First-principles data

Formula & Space group & Functional & Result \\
\hline
GdO(OH) & Pca21 & r²SCAN & unit cell volume (Z = 4) 180.2 Å³; volume per atom 11.26 Å³ \\
GeSiO4 & P21/c & GGA-PBEsol & unit cell volume 104.4 Å³; number of atoms in the cell 12 \\
In4P3N & P-43m, #215 & GGA-PBE & unit cell volume (8 atoms) 188.1 Å³; volume per atom 23.51 Å³ \\
B1 magnesium oxide & - & mBEEF & unit cell volume 73.84 Å³; number of atoms in the cell 8 \\